CoNiPd2As2 (space group #72) / r2SCAN / spectral reflectance R(λ) at 450 nm 44 % / spectral reflectance R(λ) at 550 nm 46 % / spectral reflectance R(λ) at 633 nm 49 % / spectral reflectance R(λ) at 650 nm 49 %
Hf10AuSn7 (space group #162) / r2SCAN / spectral reflectance R(λ) at 450 nm 46 % / spectral reflectance R(λ) at 550 nm 46 % / spectral reflectance R(λ) at 633 nm 49 % / spectral reflectance R(λ) at 650 nm 50 %
Mg2AgAu2 (space group #127) / r2SCAN / spectral reflectance R(λ) at 450 nm 81 % / spectral reflectance R(λ) at 550 nm 84 % / spectral reflectance R(λ) at 633 nm 84 % / spectral reflectance R(λ) at 650 nm 84 %
Ba2MgIn4Al3 (space group #115) / r2SCAN / spectral reflectance R(λ) at 450 nm 62 % / spectral reflectance R(λ) at 550 nm 58 % / spectral reflectance R(λ) at 633 nm 59 % / spectral reflectance R(λ) at 650 nm 58 %
Sr2Zn4Ga3Si (space group #115) / r2SCAN / spectral reflectance R(λ) at 450 nm 51 % / spectral reflectance R(λ) at 550 nm 52 % / spectral reflectance R(λ) at 633 nm 49 % / spectral reflectance R(λ) at 650 nm 50 %
Sr4BiAs2 (space group I-42d) / r2SCAN+rVV10 / spectral reflectance R(λ) at 450 nm 38 % / spectral reflectance R(λ) at 550 nm 27 % / spectral reflectance R(λ) at 633 nm 19 % / spectral reflectance R(λ) at 650 nm 17 %
Hf2Pd3Zn (space group #99) / r2SCAN / spectral reflectance R(λ) at 450 nm 42 % / spectral reflectance R(λ) at 550 nm 43 % / spectral reflectance R(λ) at 633 nm 42 % / spectral reflectance R(λ) at 650 nm 43 %
Sc6As2PS3 (space group C2/m) / r2SCAN / spectral reflectance R(λ) at 450 nm 31 % / spectral reflectance R(λ) at 550 nm 27 % / spectral reflectance R(λ) at 633 nm 24 % / spectral reflectance R(λ) at 650 nm 23 %
HgSn2Bi2 (space group #127) / r2SCAN+rVV10 / spectral reflectance R(λ) at 450 nm 76 % / spectral reflectance R(λ) at 550 nm 76 % / spectral reflectance R(λ) at 633 nm 76 % / spectral reflectance R(λ) at 650 nm 75 %
SrCa2Cu2 (space group #36) / r2SCAN+rVV10 / spectral reflectance R(λ) at 450 nm 58 % / spectral reflectance R(λ) at 550 nm 67 % / spectral reflectance R(λ) at 633 nm 72 % / spectral reflectance R(λ) at 650 nm 72 %
Ca3Ag2 (space group Immm) / r2SCAN / spectral reflectance R(λ) at 450 nm 66 % / spectral reflectance R(λ) at 550 nm 73 % / spectral reflectance R(λ) at 633 nm 77 % / spectral reflectance R(λ) at 650 nm 78 %
Sc2Rh4GaGe (space group #123) / r2SCAN / spectral reflectance R(λ) at 450 nm 39 % / spectral reflectance R(λ) at 550 nm 45 % / spectral reflectance R(λ) at 633 nm 51 % / spectral reflectance R(λ) at 650 nm 52 %
La3GaSi (space group #11) / r2SCAN / spectral reflectance R(λ) at 450 nm 55 % / spectral reflectance R(λ) at 550 nm 53 % / spectral reflectance R(λ) at 633 nm 55 % / spectral reflectance R(λ) at 650 nm 56 %
Ca2IrAuC (space group #123) / r2SCAN / spectral reflectance R(λ) at 450 nm 41 % / spectral reflectance R(λ) at 550 nm 44 % / spectral reflectance R(λ) at 633 nm 45 % / spectral reflectance R(λ) at 650 nm 49 %
Ba2Zn2GeSi (space group P-6m2) / r2SCAN / spectral reflectance R(λ) at 450 nm 34 % / spectral reflectance R(λ) at 550 nm 35 % / spectral reflectance R(λ) at 633 nm 43 % / spectral reflectance R(λ) at 650 nm 44 %
CrP (space group P63/mmc) / r2SCAN / spectral reflectance R(λ) at 450 nm 39 % / spectral reflectance R(λ) at 550 nm 43 % / spectral reflectance R(λ) at 633 nm 43 % / spectral reflectance R(λ) at 650 nm 43 %
Ni4Zn3Ga (space group #51) / r2SCAN / spectral reflectance R(λ) at 450 nm 44 % / spectral reflectance R(λ) at 550 nm 54 % / spectral reflectance R(λ) at 633 nm 60 % / spectral reflectance R(λ) at 650 nm 61 %
RhIrPd (space group #164) / r2SCAN / spectral reflectance R(λ) at 450 nm 76 % / spectral reflectance R(λ) at 550 nm 78 % / spectral reflectance R(λ) at 633 nm 79 % / spectral reflectance R(λ) at 650 nm 80 %
Rh2ZnIn (space group #123) / r2SCAN / spectral reflectance R(λ) at 450 nm 51 % / spectral reflectance R(λ) at 550 nm 54 % / spectral reflectance R(λ) at 633 nm 53 % / spectral reflectance R(λ) at 650 nm 53 %
TaNbCTe2 (space group #156) / r2SCAN+rVV10 / spectral reflectance R(λ) at 450 nm 46 % / spectral reflectance R(λ) at 550 nm 40 % / spectral reflectance R(λ) at 633 nm 42 % / spectral reflectance R(λ) at 650 nm 46 %
CaMgAuZn (space group #216) / r2SCAN / spectral reflectance R(λ) at 450 nm 72 % / spectral reflectance R(λ) at 550 nm 85 % / spectral reflectance R(λ) at 633 nm 87 % / spectral reflectance R(λ) at 650 nm 88 %
LaFeGeN (space group #129) / r2SCAN / spectral reflectance R(λ) at 450 nm 35 % / spectral reflectance R(λ) at 550 nm 35 % / spectral reflectance R(λ) at 633 nm 39 % / spectral reflectance R(λ) at 650 nm 38 %
Cr2MnAl (space group #71) / r2SCAN / spectral reflectance R(λ) at 450 nm 48 % / spectral reflectance R(λ) at 550 nm 48 % / spectral reflectance R(λ) at 633 nm 47 % / spectral reflectance R(λ) at 650 nm 47 %
Y2MnCuC (space group #123) / r2SCAN / spectral reflectance R(λ) at 450 nm 40 % / spectral reflectance R(λ) at 550 nm 45 % / spectral reflectance R(λ) at 633 nm 40 % / spectral reflectance R(λ) at 650 nm 42 %